{"compound": "Li3ScAs2", "space_group": "P-3m1, No. 164", "method": "DFT (r2SCAN)", "unit cell volume [Å³]": 95.76, "number of atoms in the cell": 6}
{"compound": "Co3O4", "space_group": "Fd-3m", "method": "r2SCANh", "unit-cell volume (Z = 8) [Å³]": 519.7}
{"compound": "Tb3ONSe2", "space_group": "C2/m, No. 12", "method": "DFT (r2SCAN)", "unit cell volume [Å³]": 587.4, "number of formula units Z": 4}
{"compound": "Ta4Nb2O15", "space_group": "Cm", "method": "DFT (PBEsol)", "volume of the unit cell [Å³]": 536.3, "number of formula units Z": 2}